DFT-LDA predicts that Pb2CdSn3Se6 [C2/m] has a unit-cell volume of 628.1 Å³, a number of formula units Z of 2 and a volume per atom of 26.17 Å³.
DFT (r2SCAN) predicts that Ir4Rh5Ni [P4/mmm] has a unit-cell volume (10 atoms) of 136.7 Å³.
r2SCAN+D3(BJ) predicts that normal spinel MgAl2O4 has a unit-cell volume of 522.2 Å³ and a number of atoms in the cell of 56.
DFT (PBEsol) predicts that CoSc2SnO6 [P-6m2] has a unit-cell volume (10 atoms) of 118.6 Å³.
DFT (r2SCAN) predicts that BaYb2NiO5 [Immm] (remark: doubtful: the pseudopotential, basis or grid may have caused an error) has a unit-cell volume of 235.2 Å³, a number of atoms in the cell of 18 and a volume per atom of 13.07 Å³.
DFT (PBEsol) gives rhombohedral BaTiO3 a unit-cell volume (hexagonal axes) of 190.4 Å³, a number of atoms in the cell of 15 and a volume per atom of 12.69 Å³.
DFT (r2SCAN) gives Nb5WPb2 [P4mm] a unit-cell volume of 166.3 Å³ and a number of formula units Z of 1.
DFT (r2SCAN) gives La4In3 [I4/mmm] a unit-cell volume (Z = 2) of 453.2 Å³ and a volume per atom of 32.37 Å³.
DFT-LDA gives CsLiHgF6 [P312] a unit-cell volume (Z = 1) of 153.7 Å³ and a volume per atom of 17.08 Å³.
MACE-MPA-0 (machine-learned potential) predicts that HfNbN2 [P3m1] (remark: doubtful: it relaxed to a cell whose proportions differ from the given one's by over 8%) has a unit-cell volume (Z = 1) of 54.89 Å³.
DFT (r2SCAN) predicts that TaVNi [Amm2] has a unit-cell volume of 329.8 Å³, a number of atoms in the cell of 24 and a volume per atom of 13.74 Å³.
DFT (r2SCAN) gives TiMoGe4 [Cmmm] a unit-cell volume (Z = 2) of 185.1 Å³.
hybrid DFT (HSE06) predicts that SiSSe [Cc] has a unit-cell volume (12 atoms) of 296.3 Å³ and a volume per atom of 24.69 Å³.
rev-vdW-DF2 gives WTa3Te8 [P-6m2] a unit-cell volume (12 atoms) of 319.0 Å³ and a volume per atom of 26.58 Å³.
DFT (r2SCAN) gives Mn2Pd4GaSb [R-3m] a unit-cell volume (hexagonal axes, Z = 3) of 375.8 Å³.
DFT (r2SCAN) gives TiGeF6 [P2_13] a unit-cell volume of 528.0 Å³ and a number of atoms in the cell of 32.